Calculated properties

Q: What does rev-vdW-DF2 give for Sn2SeS (Pmc21)?
A: The computed band gap is 0.8 eV.

Task: estimate the r2SCAN result for MnAl (R-3m).
Answer: computed band gap 0.0 eV

Q: What does r2SCAN give for Pt3Ag7 (Amm2)?
A: The computed band gap is 0.0 eV.

Task: estimate the HSE12s result for Pt4Ni3 (R3) (no spin).
Answer: computed band gap 0.0 eV